DFT results

Formula; Space group; Functional; Result
Pd4W; R-3m, No. 166; r²SCAN; "mean Bader basin volume (W) 14.3 Å³; mean Bader basin volume (Pd) 15.2 Å³"
CaCr2O4 spinel; -; r2SCAN+U; "mean Bader basin volume (Ca) 12.9 Å³; mean Bader basin volume (Cr) 8.2 Å³; mean Bader basin volume (O) 13.2 Å³"